| Compound | Symmetry | Functional | Energy above hull [meV/atom] | States at Fermi level [per eV per atom] | Unenhanced Sommerfeld coefficient [mJ/(mol K²)] | Density [g/cm³] |
|---|---|---|---|---|---|---|
| Dy₃Sc₂S₇ | C2/m, #12 | r2SCAN meta-GGA | 7 | 0.11 | 3.2 | 5.25 |